Calculated properties

Crystal	Space group	Theory	Result
BaCuAl$_2$ intermetallic	R3m	r²SCAN	unscreened plasma energy of free electrons 4.03 eV; least unscreened plasma energy over polarisations 2.78 eV; lowest plasmon 10.53 eV; sunlight absorbed by an opaque piece 47 %; daylight through a 10 nm film 31 %; width of hyperbolic range 0.00 eV
sodium iron oxide NaFe$_3$O$_5$	Pnnm	r2SCAN+U	energy above hull 17 meV/atom; density 4.61 g/cm³